Calculations on Ca3UO6 (No. 14) with r2SCAN+U yield a unit cell volume of 282.6 Å³ and a number of atoms in the cell of 20.
Calculations on wurtzite GaAs (P63mc) with GFN1-xTB (tight binding) yield a unit cell volume (4 atoms) of 96.25 Å³.